{"compound": "Ag1 Cs1", "space_group": "No. 134", "method": "DFT (PBE)", "ΔHf [eV atom⁻¹]": 0.18}
{"compound": "Pd1 Pt1 W1", "space_group": "No. 44", "method": "MACE-MPA-0 (machine-learned potential)", "ΔHf [eV atom⁻¹]": -0.26}
{"compound": "bismuth nickelate", "space_group": "No. 146", "method": "r²SCAN+U", "ΔHf [eV atom⁻¹]": -1.18}
{"compound": "Al2 La1 Pt1", "space_group": "No. 63", "method": "DFT (r2SCAN)", "ΔHf [eV atom⁻¹]": -1.02}
{"compound": "Al2PAs", "space_group": "R-3m", "method": "DFT (r2SCAN)", "ΔHf [eV atom⁻¹]": -0.32}
{"compound": "Sb3 Ti4", "space_group": "No. 220", "method": "DFT (PBE)", "ΔHf [eV atom⁻¹]": -0.47}
{"compound": "ThU3N4", "space_group": "P4/mmm", "method": "DFT (r2SCAN)", "ΔHf [eV atom⁻¹]": -1.53}
{"compound": "TiTc2Si", "space_group": "Fm-3m", "method": "DFT (r2SCAN)", "ΔHf [eV atom⁻¹]": -0.59}